[r2SCAN] cubic Ga1 Ir2 Sc1 (space group Fm-3m, No. 225): Im ε_inter at ħω = 3 eV = 11, Im ε_inter at ħω = 5 eV = 16
[r2SCAN] LuCu4Al8 (space group I4/mmm) (remark: metallic, and in good metals electrons carry most of the heat): B/G ratio = 1.59, speed of longitudinal sound waves = 6.17 km s⁻¹, vt = 3.61 km s⁻¹, vm = 4.00 km s⁻¹, Debye temperature (ΘD) = 485 K, κL,min = 1.2 W/(m K)
[r2SCAN] tetragonal Al5 Cu1 Ni2 Ti2 (space group P4/mbm, No. 127): plasma energy = 2.67 eV, root mean square (RMS) electron velocity on the Fermi surface = 3.47 ×10⁵ m/s, product of electrical resistivity ρ and carrier mean free path λ = 25.3 ×10⁻¹⁶ Ω m², minimum plasma energy ħω_p = 2.62 eV, highest plasma frequency ωp in any direction = 2.76 eV, product of resistivity and electron mean free path along the most favourable axis = 24.6 ×10⁻¹⁶ Ω m²
[r2SCAN with HSE06 band edges] monoclinic Bi1 Mg1 O5 V1 (space group P2_1/c, No. 14), Va_Mg, in the growth limit that most favours this defect (remark: further charges may be stable): charge-state +3 formation energy (EF at the VB maximum) = 1.68 eV, charge-state +2 formation energy (EF at the VB maximum) = 2.26 eV, charge-state +1 formation energy (EF at the VB maximum) = 3.34 eV, charge-state 0 formation energy (EF at the VB maximum) = 4.60 eV, charge-state -1 formation energy (EF at the VB maximum) = 5.29 eV, charge-state -2 formation energy (EF at the VB maximum) = 6.71 eV
[r2SCAN] tetragonal Al5 La1 Ru1 (space group P4/mmm, No. 123): density of states at the Fermi level = 0.33 per eV per atom
[r2SCAN + spin-orbit coupling] BaMnO4 (space group P212121): orbital moment μL of Mn for b-axis magnetisation = -0.008 μ_B, μ_orb of Mn (spins ∥ a) = -0.012 μ_B
[the study of adsorption in HSE06 (starting from r2SCAN+rVV10's structures)] tetragonal In2 S4 Zn1(1 1 0) (space group I-4, No. 82): Ead of H using HSE06 = 0.48 eV
[HSE06] rhombohedral Al1 Ge1 Po1 (space group R-3m, No. 166): formation enthalpy = -0.23 eV atom⁻¹
[HSE06] orthorhombic B1 Y1 (space group Cmcm, No. 63): theoretical VBM–CBM gap = 0.00 eV
[r2SCAN+U] monoclinic Co1 O6 P2 (space group C2/c, No. 15), at T = 300 K: frequency at 50% cumulative lattice thermal conductivity = 57 cm^-1
[HSE06 + spin-orbit coupling] orthorhombic Br2 Li1 Rb1 (space group Cmcm, No. 63), valence-band holes: Seebeck coefficient at room temperature and a carrier concentration of 1e+18 cm⁻³ = 653 μV K⁻¹, Seebeck coefficient at room temperature and a carrier concentration of 1e+19 cm⁻³ = 456 μV K⁻¹, Seebeck coefficient at room temperature and a carrier concentration of 1e+20 cm⁻³ = 266 μV K⁻¹, Seebeck coefficient at room temperature and a carrier concentration of 1e+21 cm⁻³ = 95 μV K⁻¹
[r2SCAN] ScTiO3 (space group Pmn21): average volume per atom = 9.8 A^3/atom